First-principles data

## Ba2Sr4Se3Te3 in C2/m
r2SCAN+rVV10 results
volume of the unit cell (24 atoms): 854.2 Å³

## Fe₂(NH₃)₂O₃ in P1̄
r2SCAN+rVV10 results
unit-cell volume (Z = 1): 126.6 Å³
volume per atom: 9.740 Å³

## PdNiCuSb in Pmmm
LDA results
unit cell volume (Z = 1): 54.97 Å³

## Zn4Te3O in P-43m
r²SCAN results
unit cell volume (8 atoms): 187.5 Å³
volume per atom: 23.44 Å³

## Li2GeSe3 in Amm2
r2SCAN+rVV10 results
cell volume V: 259.6 Å³
number of atoms in the cell: 12

## Ta₃TiC₄ in Pmmm
WC results
conventional cell volume (Z = 1): 86.29 Å³

## D019 YAl₃
r²SCAN results
unit-cell volume (Z = 2): 157.0 Å³
volume per atom: 19.63 Å³

## Pb3Hg2SSe4 in R3m
r²SCAN results
volume of the conventional unit cell (hexagonal axes): 795.2 Å³
number of formula units Z: 3

## Na₂BrF in P4/mmm
vdW-DF-cx results
volume of the unit cell: 85.85 Å³
number of formula units Z: 1

## Mg(SH)I in P6₃mc
r2SCAN+rVV10 results
cell volume: 181.7 Å³
number of atoms in the cell: 8
volume per atom: 22.71 Å³

## δ-AlO(OH) in Pmn2₁
r2SCAN+rVV10 results
cell volume (8 atoms): 56.00 Å³

## ZnAt₂ in I4̄2d
PET-MAD-S 1.6 (machine-learned potential) results
remark: doubtful: it relaxed to a cell whose proportions differ from the given one's by over 8%
unit cell volume (12 atoms): 474.8 Å³
volume per atom: 39.57 Å³